| compound | symmetry | theory | result |
|---|---|---|---|
| trigonal Hg₂SSe | P3m1, no. 156 | DFT-PBEsol | conventional cell volume 109.0 Å³; number of formula units Z 1 |
| tetragonal AgInSe₂ | I4/mcm, no. 140 | DFT (r2SCAN) | conventional cell volume 381.3 Å³; number of formula units Z 4; volume per atom 23.83 Å³ |
| hexagonal TbPdIn | P6̄2m, no. 189 | DFT (r2SCAN) | conventional cell volume 195.9 Å³; number of formula units Z 3 |
| GaSeCl | P3m1 | r2SCAN+rVV10 | conventional cell volume 77.22 Å³; number of atoms in the cell 3; volume per atom 25.74 Å³ |
| hexagonal Na₂Ta₃Se₆ | P6̄2m, no. 189 | DFT-PBE | conventional cell volume 247.2 Å³; number of atoms in the cell 11; volume per atom 22.47 Å³ |
| cubic Sc₃InO | Pm3̄m, no. 221 | DFT (LDA) | conventional cell volume 81.75 Å³; number of formula units Z 1 |
| monoclinic Ti₂PtNiSi₂ | P2₁/m, no. 11 | MACE-MPA-0 (machine-learned potential) | conventional cell volume (12 atoms) 170.0 Å³ |
| cubic Ca₃Pb | Pm3̄m, no. 221 | DFT (r2SCAN) | conventional cell volume (Z = 1) 128.1 Å³ |
| rhombohedral AlBP₂ | R3m, no. 160 | PET-OMat-S (machine-learned potential) | conventional cell volume (hexagonal axes, Z = 3) 193.9 Å³ |
| orthorhombic RbKMnO₄ | Pnma, no. 62 | r2SCAN+U | conventional cell volume (28 atoms) 482.2 Å³; volume per atom 17.22 Å³ |
| monoclinic Ta₅MoIr₆ | Pm, no. 6 | DFT (r2SCAN) | conventional cell volume 189.0 Å³; number of atoms in the cell 12 |
| NaCl-type SrO | - | DFT (r2SCAN) | conventional cell volume (8 atoms) 137.4 Å³; volume per atom 17.17 Å³ |
| Y2GaAl4Si | Amm2 | DFT-PBEsol | conventional cell volume (Z = 2) 296.6 Å³ |
| rhombohedral In | R3̄m, no. 166 | hybrid DFT (HSE06) | conventional cell volume (hexagonal axes) 241.9 Å³; number of atoms in the cell 9 |
| LuSbSe | I4/mmm | HISS | conventional cell volume 291.2 Å³; number of atoms in the cell 12 |
| rhombohedral Cs₂K₂ZnBi₂ | R3̄m, no. 166 | hybrid DFT (HSE06) | conventional cell volume (hexagonal axes) 1062 Å³; number of formula units Z 3 |
| Cu3PdO6 | P2/m | DFT (r2SCAN) | conventional cell volume 100.8 Å³; number of formula units Z 1 |
| Cu2GeTe3 | Cm | hybrid DFT (HSE06) | conventional cell volume (Z = 2) 324.9 Å³; volume per atom 27.07 Å³ |
| tetragonal LaAuAl₃ | I4mm, no. 107 | SOGGA | conventional cell volume (Z = 2) 202.7 Å³ |
| triclinic K₈SrCaW₄ReO₂₀(AsO₄) | P1, no. 1 | hybrid DFT (HSE06) | conventional cell volume 776.4 Å³; number of atoms in the cell 40; volume per atom 19.41 Å³ |
| tetragonal Rb₂Na₃Mg₂Sb₆ | P4mm, no. 99 | DFT (r2SCAN) | conventional cell volume (Z = 1) 399.0 Å³ |
| Nb4C3N | Cmmm | DFT (r2SCAN) | conventional cell volume 178.7 Å³; number of atoms in the cell 16 |
| rhombohedral Ba₃PtPd₈ | R3̄m, no. 166 | hybrid DFT (HSE06) | conventional cell volume (hexagonal axes) 735.6 Å³; number of atoms in the cell 36 |
| monoclinic NaLi₂Ta₃O₆ | Cm, no. 8 | DFT-PBEsol | conventional cell volume (Z = 2) 241.4 Å³; volume per atom 10.06 Å³ |
| Cd2SnGe3Te4Se2 | R3m | r2SCANh | conventional cell volume (hexagonal axes) 1044 Å³; number of atoms in the cell 36; volume per atom 29.00 Å³ |
| orthorhombic ZnGa₂O₄ | Cmcm, no. 63 | SevenNet-0 (machine-learned potential) | conventional cell volume (Z = 4) 277.9 Å³ |
| monoclinic Nb₂CuSi₂ | C2/m, no. 12 | r2SCAN+rVV10 | conventional cell volume 288.2 Å³; number of atoms in the cell 20 |
| TiMoPd6 | Pmm2 | DFT (r2SCAN) | conventional cell volume (8 atoms) 118.5 Å³ |
| V2Be3Si | R-3m | DFT (r2SCAN) | conventional cell volume (hexagonal axes, Z = 3) 182.7 Å³ |
| tetragonal La₄Sn₃PbO₄ | I4mm, no. 107 | HISS | conventional cell volume 563.4 Å³; number of formula units Z 2 |
| trigonal PbHg₅SeTe₅ | P3m1, no. 156 | DFT-PBE | conventional cell volume 451.2 Å³; number of formula units Z 1 |
| hexagonal Tl₂TiSi₃O₉ | P6₃/m, no. 176 | DFT (r2SCAN) | conventional cell volume 407.4 Å³; number of atoms in the cell 30 |